DFT results

compound  space group  system  method  electron effective mass m* [m0]  observed
KGd(SeO₄)₂  P-3m1  -  DFT-r2SCAN  0.70  -
ZnSn₃(P₂O₇)₂  P2₁/c  -  DFT-r2SCAN  2.40  -
Cd₂Pb₃S₃Se₂  Imm2  -  DFT (LDA)  0.90  -
Ta₃TeIBr₆  P3m1  -  r²SCAN+rVV10  2.50  -
ordered Hg₀.₄Zn₀.₆S  R3m  -  DFT-PBEsol  0.09  -
Cs₂Au₂Se₃  C2/c  -  r²SCAN+rVV10  0.97  -
CsRb₂MnO₄  I-4  -  HISS  1.14  -
α-mercury(II) sulfide  -  -  rev-vdW-DF2  0.76  HgS (zinc blende, F-43m): electron mass 0.05 m_e
3c-Fe₇Se₈  -  -  DFT-r2SCAN  2.10  -
ordered InTe₀.₂₅S₀.₇₅  Pm  -  TASK  0.34  -
AgSbCl₆  C2/m  -  r²SCAN+rVV10  1.70  -
NaCaIrH₆  P4/nmm  -  DFT-r2SCAN  0.54  -
AgSc3As2Se2  P-4m2  -  rMS-RPBEl  1.43  -
BaAuScSe₃  Cmcm  -  r²SCAN+rVV10  1.10  -
Ba₂CaSe₃  Fddd  -  r²SCAN+rVV10  0.43  -
Mg6CoO8  Fm-3m  -  r²SCAN+U  3.70  -
KZrS₂F  P2₁/m  -  DFT-r2SCAN  0.99  -
alpha-stannous sulfide  -  +1.6% equibiaxial strain in (001), other strain components zero  LAK  0.31  unstrained SnS (orthorhombic, Pnma): electron mass 0.45 m_e (density-of-states)
huntite-type lanthanum ferroborate  -  -  r²SCAN+U  44.00  -
trifluorophosphine sulfide (PSF₃)  Pmn2₁  pressure: 4 GPa  rev-vdW-DF2  0.63  -
WO3  Pbcm  -  DFT-r2SCAN  0.41  WO3 (P21/c): electron mass 0.9 m_e (298 K, approximate value)
LiGa(PO₄)F  P-1  -  DFT-r2SCAN  0.53  -
C₁₄H₁₈N₁₂O₈Zn  P-1  -  r²SCAN+rVV10  11.00  -